crystal, space group, functional, remark, result
Al3NiCo2, #65, DFT (PBEsol), another spin order may be lower, net magnetic moment 0.87 μB per formula unit
Lu3B5O12, #53, DFT (r2SCAN), -, total spin moment 0.00 μB per formula unit
GaFeVC, #164, DFT (LDA), other calculations of this phase find no net moment, magnetic moment 1.29 μB/formula unit
FeO, Fddd, r²SCAN+U, -, net magnetic moment 0.00 μB per formula unit
Mn3SnC, Pm-3m, DFT (PBEsol), other calculations of this phase find no net moment, net magnetisation per formula unit 3.02 Bohr magnetons
zircon-type europium vanadate, -, DFT (r2SCAN), the magnetic order is undecided, net moment 6.0 μB/formula unit
Pt4VMnHf2, #65, DFT (LDA), another spin order may be lower, net moment per formula unit 4.93 μB
Ta3SiC2, P63/mmc, DFT (r2SCAN), -, total spin moment 0.00 μB/formula unit
ZnCo2MnF8, #6, DFT (PBEsol), another spin order may be lower, magnetic moment per formula unit 11.00 μB
TiMnCo4Ge2, R-3m, DFT (r2SCAN), -, net magnetic moment 7.00 μB per formula unit
calcium pyroselenite, #61, hybrid DFT (HSE06), -, total spin moment 0.00 μB/formula unit
PuLi5O5, #12, r²SCAN+U, -, magnetic moment 0.00 μB/formula unit
NiPtCoMn3, #99, DFT (r2SCAN), another spin order may be lower, magnetic moment 13.94 μB/formula unit
CsGdMo2O8, Pccm, DFT (r2SCAN), the magnetic order is undecided, magnetic moment 0.00 μB per formula unit
MnCsAs, #129, r²SCAN+rVV10, -, magnetic moment per formula unit 0.00 μB
HfMnCu2S4, #11, r²SCAN+rVV10, -, total spin moment per formula unit 0.00 μB